Simulation summary

| formula | symmetry | case | functional | remark | result |
|---|---|---|---|---|---|
| MgCu₂Al | C2/m | - | PBEsol | - | calculated band-gap energy 0.0 eV |
| Zr4Mo2Ga3C3 | C2/c | - | r2SCAN | - | EFG tensor eigenvalue Vzz for Mo -0.95 ×10²¹ V/m²; electric field gradient asymmetry η at the molybdenum nucleus 0.95; magnitude of the Mo quadrupole coupling constant 0.507 MHz; position of the highest-frequency peak in the molybdenum NQR spectrum 0.135 MHz |
| Y4MgRu2Cu | R-3m | - | r2SCAN | - | Re εr at 633 nm wavelength 0.42; imaginary permittivity ε″ at 633 nm 15 |
| KNa2Sb | Fm-3m | -1.6% biaxial strain in the (001) plane | PBEsol | - | V/N 28 Å³ per atom |
| AgCu₂AsTe₄ | I4̄2m | - | r2SCAN | - | lowest optical phonon frequency at Γ (imaginary shown as negative) 36.13 1/cm; average κL at room temperature 2.832 W/(m·K); lattice contribution to the thermal conductivity normal to the c axis at room temperature 3.072 W/(m·K); c-axis κ_lat at room temperature 2.353 W/(m·K); lattice thermal conductivity (κxx + κyy + κzz)/3 at room temperature with one isotope per element 2.852 W/(m·K) |
| silicon calcium aluminum oxynitride glass (Si₀.₇₉Ca₀.₁₅Al₀.₀₆O₁.₂₅₇N₀.₃₇₅) | - | - | r2SCAN | a learned potential made the glass | static k value 6.619 |
| In₄Al₂N₅As | P3m1 | - | r2SCAN | - | ΔEf -0.3 eV per atom |
| scheelite-type HfSiO₄ | - | free holes | HSE06 with spin–orbit coupling | - | Seebeck coefficient (1e+18 cm⁻³ doping, 600 K) 804 μV K⁻¹; Seebeck coefficient (1e+19 cm⁻³ doping, 600 K) 606 μV K⁻¹; Seebeck coefficient (1e+20 cm⁻³ doping, 600 K) 408 μV K⁻¹; Seebeck coefficient (1e+21 cm⁻³ doping, 600 K) 218 μV K⁻¹ |
| Hf₅ZrN₅ | C2/m | - | r2SCAN | - | bandgap calculated with spin–orbit coupling (SOC) 0.00 eV |
| amorphous Si61Y39 oxynitride with 17% N | - | - | r²SCAN+rVV10 | a learned potential made the glass | Cahill minimum lattice thermal conductivity at room temperature 1.1 W/(m·K); Cahill-Pohl minimum thermal conductivity at high temperature 1.3 W/(m·K); speed of sound (longitudinal) 5.99 km/s; transverse acoustic velocity 3.32 km/s |
| K₃MoO₄F | Pnma | - | r2SCAN | - | calculated min. direct gap 5.22 eV |
| Sc₂PdCu₂ (101) | P4/mbm | d_slab = 12.3 Å | r2SCAN | - | calculated band-gap energy 0.0 eV |